First-principles data

1. AgRhO$_3$ (R$\bar{3}$): r²SCAN intraband plasma frequency 1.28 eV, v$_F$,rms 1.16 ×10⁵ m/s, electrical resistivity times electron MFP 38.3 ×10⁻¹⁶ Ω m², ħω_p,min 0.97 eV, maximum plasma energy ħω_p 1.41 eV, ρλ along the most favorable axis 32.7 ×10⁻¹⁶ Ω m²
2. HfPt$_6$Cu$_5$ (Cmmm): r²SCAN intraband plasma frequency 5.35 eV, v$_F$,rms 6.64 ×10⁵ m/s, electrical resistivity times electron MFP 11.8 ×10⁻¹⁶ Ω m², ħω_p,min 4.85 eV, maximum plasma energy ħω_p 5.76 eV, ρλ along the most favorable axis 10.2 ×10⁻¹⁶ Ω m²